CsLuBiF7 (Imma) | r²SCAN | mass density 6.17 g/cm³ | E_hull (compound itself excluded from the hull) 39 meV atom⁻¹ | cohesive energy 4.74 eV atom⁻¹
Sr2ClF3 (Pn-3m) | PET-OMAD-S (machine-learned potential) | average volume per atom 19.4 Å³ per atom
KTh2PaAs4 (R-3m) | r²SCAN | heat of formation -1.27 eV atom⁻¹
Pb2ZrSnO6 (P4mm) | LDA | electron effective mass 0.35 mₑ
KTiS2 (11-20) (R-3m), 5.5 Å thin film | PBE | E_vac − E_CBM 3.07 eV
Ca2Rh (Fm-3m) | PBEsol with the coupling to phonons | Sommerfeld constant γ 7.61 mJ/(mol K²)
phosphoryl nitride (PON) (P2221) | r²SCAN | magnetization M 0.00 μ_B/atom
ZnTiWO6 (R3) | r²SCAN | ω_max(Γ) without LO-TO splitting 925 1/cm | wavenumber of the most intense Raman band in the 120–400 cm⁻¹ region 226 1/cm | Raman scattering efficiency of the strongest peak in the 120–400 cm⁻¹ range 1852.7 10⁻⁹ per cm and steradian | total Raman efficiency S_tot in the 120–400 cm⁻¹ window without LO lines 7806.1 10⁻⁹ per cm and steradian | integrated intensity of the strongest Raman peak between 120 and 400 cm⁻¹ relative to the whole spectrum 19 %
36H-SiC (P3m1) | r2SCAN+rVV10 with independent particles and HSE06's gap | α at λ = 589 nm 0.00 per μm
NiCuSn (P3m1) | r²SCAN (remark: without LO-TO splitting) | highest Γ-point phonon frequency 223 1/cm
Ba5Tl2Bi (I4/mcm) | r2SCAN+rVV10 | magnetization M 0.11 μ_B/atom
Rb2CoCl4F2 (I4/mmm) | r2SCAN+rVV10 | heat of formation -1.84 eV atom⁻¹
ε-titanium(II) hydride | PBEsol | basal-plane resistivity scaling figure of merit (ρ0λ) 15.78 10⁻¹⁶ Ω m² | bulk resistivity × MFP, c direction 13.54 10⁻¹⁶ Ω m²
YAl2N3 (Cmc21), neutral nitrogen vacancy (V(N)) (3-fold site), simulation box of 36 atoms | PBEsol | average outward displacement of the defect's nearest neighbors 0.004 Å | maximum host-atom displacement 0.081 Å
Na6BiSb (P4/nmm) | r2SCAN+rVV10 | theoretical band gap 0.68 eV
LiIn5Se4S4 (F-43m) | r2SCAN+rVV10 | rigidity modulus 21.8 GPa | Young modulus 58.5 GPa
LiGa (Fd-3m) | PBE | average vF 6.154 10⁵ m/s
FeThI5Br (P1) | r2SCAN+U | mass density 4.90 g/cm³ | E_hull (compound itself excluded from the hull) 18 meV atom⁻¹
SrHgSiTe4 (C2) | r²SCAN | mass density 5.66 g/cm³ | E_hull (compound itself excluded from the hull) 24 meV atom⁻¹ | cohesive energy 2.95 eV atom⁻¹
ordered Sc0.75Al0.25N (I4/mmm), (001) in-plane biaxial strain of +1% | PBEsol | strain perpendicular to the (001) plane -0.569 %
osmium(IV) fluoride (OsF4) (Fdd2) | r²SCAN | average volume per atom 13.2 Å³ per atom
elpasolite K2LiScF6 | r2SCAN0 | theoretical lowest direct bandgap 10.86 eV | mass density 3.07 g/cm³ | E_hull (compound itself excluded from the hull) -17 meV atom⁻¹
AlB2-type vanadium diboride | r²SCAN | electrical resistivity due to phonon scattering at 300 K in the direction of highest conductivity, calculated with r²SCAN 6.42 μΩ cm | ρ_max/ρ_min over crystal directions in r2SCAN 1.43 | electron-phonon resistivity at 77 K in the Ziman approximation 0.31 μΩ cm | phonon-limited (1/ρ)(dρ/dT) at T = 300 K from r2SCAN 0.49 % per K | Drude momentum relaxation time at T = 300 K calculated with r²SCAN 16.0 fs | intraband plasma energy at the r2SCAN level 6.16 eV
WMo4Te4Se6 (Cm) | PBEsol | average volume per atom 22.3 Å³ per atom